Simulation summary

Formula & Space group & Theory & Result \\
\hline
trigonal ordered WSe$_{1.25}$Te$_{0.75}$ & P3m1 & rVV10 & unit cell volume 278.7 Å³; number of atoms in the cell 12; volume per atom 23.23 Å³ \\
monoclinic Ti$_3$Si$_4$Ge$_2$ & C2 & PET-OMAD-S (machine-learned potential) & unit cell volume 258.1 Å³; number of atoms in the cell 18 \\
tetragonal LaCo$_2$Ge$_2$ & I4/mmm & r2SCAN & unit cell volume (10 atoms) 173.4 Å³ \\
orthorhombic Ba$_3$Tb$_2$P$_4$S$_{16}$ & Pbcn & MS2 & cell volume V (Z = 4) 2539 Å³ \\
Li2In4GaAlSb4Te4 & P-42m & r2SCAN+rVV10 & unit cell volume 513.1 Å³; number of formula units Z 1 \\
monoclinic Sc$_6$Ge$_2$PTe$_3$ & C2/m & r2SCAN+D3(BJ)-ATM+SOC & volume of the conventional unit cell 541.1 Å³; number of atoms in the cell 24; volume per atom 22.54 Å³ \\
romarchite (stannous oxide) & - & r2SCAN+rVV10 & unit cell volume 68.63 Å³; number of formula units Z 2 \\
Ga2AlAsS3 & Cm & r2SCAN+rVV10 & cell volume 309.8 Å³; number of atoms in the cell 14 \\
MnAl2 & I4/mmm & r2SCAN & volume of the unit cell 84.78 Å³; number of formula units Z 2 \\
monoclinic RbTaSI$_2$Cl$_2$ & C2 & PBEsol & cell volume (Z = 2) 478.2 Å³; volume per atom 34.16 Å³ \\
Pb5Zr3Ti2O15 & Cm & r2SCANh & cell volume (50 atoms) 687.0 Å³ \\
tetragonal HfTaCoSi$_2$ & I-4m2 & BEEF-vdW & cell volume (Z = 2) 157.8 Å³ \\
orthorhombic GeBi$_2$S$_2$Te$_2$ & Imm2 & PET-OMat-S (machine-learned potential) & cell volume V 436.6 Å³; number of atoms in the cell 14 \\
imiterite (Ag2HgS2) & P21/c & r2SCAN & cell volume 207.6 Å³; number of formula units Z 2 \\
monoclinic Sr$_2$ThLi$_2$Se$_5$ & C2/m & SevenNet-l3i5 (machine-learned potential) & volume of the unit cell 531.6 Å³; number of atoms in the cell 20 \\
orthorhombic MgPd$_2$Zn$_{10}$ & Fmmm & r2SCAN & cell volume V (Z = 4) 794.0 Å³; volume per atom 15.27 Å³ \\